R-3m LaCuO2(01-12) on Pm-3m SrTiO3(100)
functional: r²SCAN+rVV10 with HSE06 band edges
valence band offset of the film with respect to the substrate: 0.71 eV
conduction band offset of the film with respect to the substrate: 1.19 eV

schafarzikite-type MgO4Sb2, at 300 K
functional: r2SCAN meta-GGA
lattice thermal conductivity κ_L: 4.6 W m-1 K-1
κ_lat without phonon-isotope scattering: 4.7 W m-1 K-1
phonon thermal conductivity κ_ph in grains of size 100 nm: 3.2 W m-1 K-1
lattice component of thermal diffusivity: 2.2 mm²/s
isochoric heat capacity Cv: 2.10 MJ/(m³ K)
heat-capacity-weighted phonon–phonon linewidth in per cent of frequency: 1.7